When Ba3HgAl2O5Te (space group P213) is calculated with r2SCAN, the shear modulus is 40 GPa and the Young's modulus is 101 GPa. When triclinic Ba2K3O6W (space group P-1) is calculated with r2SCAN+U, the sizes of spin moments (with spin-orbit coupling, W) is 0.43 μB and the net spin moment (with spin-orbit coupling) is 0.97 μB per formula unit. We ran r2SCAN on Mn as a dilute alloying solute in tetragonal Fe4P2Zr (space group P4_2/mnm) (remark: it replaces Fe) and found that its heat of solution at saturation is 0.51 eV, its change of volume is -0.5 Å³ per solute atom and its solute moment is -2.7 μB. We ran r2SCAN+rVV10 on trigonal Cl6InMgSc (space group P-31c) and found that its mean Bader charge (Mg) is 1.74 e, its mean Bader charge (Sc) is 2.02 e, its mean Bader charge (In) is 0.86 e and its mean Bader charge (Cl) is -0.77 e. We ran PBEsol on Fe2Co3Pd (space group P4mm) and found that its bulk modulus is 213 GPa. When rhombohedral Cd3Mg2Se3Te2 (space group R3m) (biaxially strained by -1.5% in the (10-10) plane) is calculated with LDA, the calculated band gap is 0.23 eV. When monoclinic AgCa2LaTe4 (space group P2/m) is calculated with r2SCAN+rVV10, the bulk modulus is 46 GPa. We ran PBEsol on PdPt2Bi2 (space group R-3m) (-1% biaxial strain in the (0001) plane) and found that its volume is 20.7 Å³/atom.